Task: estimate the LDA result for InGaSe2 (P-6m2, #187).
Answer: unit-cell volume 208.3 Å³ and number of formula units Z 2

Q: What does SOGGA11-X give for BaCaBiTaO6 (R3, #146)?
A: The unit-cell volume (hexagonal axes, Z = 3) is 460.4 Å³ and the volume per atom is 15.35 Å³.

Q: What does r2SCAN give for LiCo6Ge6 (P6/mmm, #191)?
A: The unit-cell volume (13 atoms) is 163.9 Å³.

Q: What does PBEsol give for B2 AlRu (Pm-3m, #221)?
A: The unit-cell volume is 26.47 Å³ and the number of atoms in the cell is 2.

Task: estimate the PBEsol result for LaAu2 (Imma, #74).
Answer: unit-cell volume 274.6 Å³ and number of formula units Z 4

Task: estimate the LAK result for La3PdAl3Si2 (P-62m, #189).
Answer: unit-cell volume 205.9 Å³ and number of formula units Z 1

Task: estimate the r2SCAN result for 2H delafossite AgAlO2.
Answer: unit-cell volume (Z = 2) 87.96 Å³

Q: What does MACE-MPA-0 (machine-learned potential) give for TiHf2NbSi4 (Pmmm, #47)?
A: The unit-cell volume (Z = 1) is 131.9 Å³.